Simulation summary

CsMnH3 [R-3m] by r2SCAN+rVV10 => density 3.78 g/cm³, cohesive energy 2.41 eV/atom, states at Fermi level 0.16 per eV per atom